DFT results

GeSi3 (space group P3m1)
functional: GFN1-xTB (tight binding)
conventional cell volume: 90.23 Å³
number of formula units Z: 1

dialuminum triselenide (space group C2/c)
functional: r2SCAN meta-GGA
conventional cell volume (20 atoms): 426.6 Å³